Sc$_{2}$Se$_{3}$ (scandium(III) selenide) in C2/c
functional: HSE06 hybrid DFT
calculated energy gap: 1.4 eV
lab value: Sc2Se3 (Fddd): band gap 2.13 eV

As1 Au1 Se4 Tl2 in C2
functional: r²SCAN+rVV10
Tl 6s orbital occupancy per atom: 1.9
normalized first moment of the occupied Tl 6s projected density of states about the VBM: -4.64 eV
Tl 6p orbital occupancy per atom: 1.0
Au 5d orbital occupancy per atom: 9.6
normalized first moment of the occupied Au 5d projected density of states about the VBM: -3.61 eV
As 4s orbital occupancy per atom: 1.5

Ge1 Ru4 Si3 in R3, external pressure of 2 GPa
functional: PET-OMat-S (machine-learned potential)
average lattice thermal conductivity at 300 K: 6.774 W m-1 K-1
lattice contribution to the thermal conductivity normal to the c axis at 300 K: 6.614 W m-1 K-1
κ$_{L}$ along the c axis at 300 K: 7.094 W m-1 K-1
Tr(κ$_{L}$)/3 at 300 K with zero isotopic mass variance: 6.896 W m-1 K-1

Cs1 Ir1 O6 U1 in Imma
functional: HSE06 hybrid DFT
calculated minimum direct energy gap: 1.14 eV

C1 S14 in R-3m, external pressure of 0.5 GPa
functional: r²SCAN+D3(BJ)
effective mass of electrons: 0.55 mₑ

Mg1 Mo2 O4 in Cm
functional: r²SCAN+U
electron density-of-states effective mass: 1.8 mₑ
electron effective density of states (Nc) at 300 K: 6.3e+19 cm⁻³
separation between the lowest conduction band and the next one of the same spin: 0.36 eV
m$_{h}$: 3.8 mₑ
density of states effective mass of holes: 2.6 mₑ
N$_{V}$ (300 K): 1e+20 cm⁻³

Ba1 K2 O2 in P-3m1
functional: DFT (PBEsol)
volume per atom: 21 A^3/atom

ε-InSe in P-6m2
functional: r²SCAN+rVV10
energy cost of exfoliation per unit area (ΔE$_{exf}$): 15.4 meV/Å^2
ionisation energy of a free-standing layer: 6.266 eV
total magnetic moment per area of an isolated single layer: 0 μB per nm²
calculated difference between the minimum direct gap and the fundamental band gap of the freestanding monolayer: 0.07 eV
calculated bandgap difference ΔE$_{g}$ (isolated layer minus bulk crystal): 1.26 eV

La2ScAlO6 in P21/c
functional: r2SCAN meta-GGA
elastic stiffness C11: 337 GPa
elastic stiffness C12: 120 GPa
elastic stiffness C13: 132 GPa
elastic stiffness C22: 283 GPa
elastic stiffness C23: 99.7 GPa
elastic stiffness C33: 293 GPa

Y2Ag2Se3S in Cm
functional: r2SCAN meta-GGA
total (electronic + ionic) dielectric constant: 17

Ce6 Hg1 Ru2 in C2/m
functional: r2SCAN meta-GGA
average Bader volume per Ce atom: 23.5 Å3
average Bader volume per Ru atom: 23.2 Å3
average Bader volume per Hg atom: 35.8 Å3

Mg2 S1 Te1 in I-42d
functional: DFT (PBEsol)
lowest zone-center optical phonon frequency (negative if imaginary): 63.41 1/cm
average lattice thermal conductivity at 300 K: 6.390 W m-1 K-1
lattice contribution to the thermal conductivity normal to the c axis at 300 K: 6.482 W m-1 K-1
κ$_{L}$ along the c axis at 300 K: 6.207 W m-1 K-1
Tr(κ$_{L}$)/3 at 300 K with zero isotopic mass variance: 6.595 W m-1 K-1

IrTe$_{2}$ (iridium ditelluride) in Pa-3
functional: r²SCAN+rVV10
density: 10.94 g cm⁻³
energy relative to the most stable decomposition products: 79 meV/atom
cohesive energy E$_{c}$: 4.46 eV/atom
DOS(E$_{F}$): 0.76 per eV per atom
lab value: IrTe2 (P-3m1): density 10.3 g/cm³ (X-ray density)

LuTaO$_{4}$ (lutetium tantalate) in I4$_{1}$/a, lutetium-on-tantalum antisite (Lu$_\text{Ta}$)
functional: r²SCAN with HSE06 band edges
remark: further charges may be stable
E$_{ZPL}$ (electron capture, initial charge -1): 4.92 eV
average phonon energy ⟨ħω⟩ for electron trapping at a defect of charge -1: 51 meV
PL band maximum ħω_max for radiative capture of a CBM electron in charge state -1: 3.81 eV

Fe1 O8 Pb1 Se2 in C2/m
functional: r²SCAN+U
mean Bader effective charge Q$_{B}$ of Pb: 1.58 e
mean Bader effective charge Q$_{B}$ of Fe: 1.58 e
mean Bader effective charge Q$_{B}$ of Se: 2.97 e
mean Bader effective charge Q$_{B}$ of O: -1.14 e

sillimanite (Al2SiO5), Sm replacing Al, 4c site at fractional coordinates (0.15, 0.25, 0.36), growth optimized for forming this defect
functional: r²SCAN with HSE06 band edges
ΔE$_{f}$(q = +1) with the Fermi energy at the VBM: 1.54 eV
ΔE$_{f}$(q = 0) with the Fermi energy at the VBM: 3.02 eV
ΔE$_{f}$(q = -1) with the Fermi energy at the VBM: 10.10 eV
ΔE$_{f}$(q = -2) with the Fermi energy at the VBM: 16.69 eV

CH$_{6}$N$_{4}$O$_{4}$ in P2$_{1}$/c, external pressure of 4 GPa
functional: rVV10
remark: doubtful
effective mass of electrons: 3.93 mₑ

Ag1 Rh2 Sc4 in R-3m
functional: r2SCAN meta-GGA
intraband plasma frequency: 3.92 eV
RMS Fermi velocity: 4.37 ×10⁵ m/s
ρ$_{0λ}$ product: 14.6 ×10⁻¹⁶ Ω m²
ω$_{p}$,min: 3.82 eV
plasma frequency along the direction where it is highest: 3.97 eV
ρλ along the most favorable axis: 14.3 ×10⁻¹⁶ Ω m²

Ag6 Br12 Sb1 in R-3
functional: r²SCAN+rVV10
average Bader volume per Ag atom: 20.2 Å3
average Bader volume per Sb atom: 19.0 Å3
average Bader volume per Br atom: 32.2 Å3

tetragonal tungsten disilicide in I4/mmm, dilute-limit As incorporation
functional: r2SCAN meta-GGA
remark: it replaces Si; with a chemical potential of -0.46 eV for the replaced atom
enthalpy of solution from the pure element: 0.84 eV

MgPb3Se3Te in Pmm2
functional: HSE06 hybrid DFT
calculated energy gap: 0.6 eV

Ba1 Cd1 F1 P1 in P4/nmm
functional: r²SCAN+rVV10
total magnetic moment per atom: 0.0 Bohr magnetons per atom

Cu1 Ni2 Sn1 in P4/mmm
functional: r2SCAN meta-GGA
enthalpy of formation: -0.1 eV/atom

Cu1 Ge4 Sr2 Zn3 in P-4m2
functional: r2SCAN meta-GGA
intraband plasma frequency: 4.13 eV
RMS Fermi velocity: 6.87 ×10⁵ m/s
ρ$_{0λ}$ product: 21.7 ×10⁻¹⁶ Ω m²
ω$_{p}$,min: 3.10 eV
plasma frequency along the direction where it is highest: 4.56 eV
ρλ along the most favorable axis: 18.5 ×10⁻¹⁶ Ω m²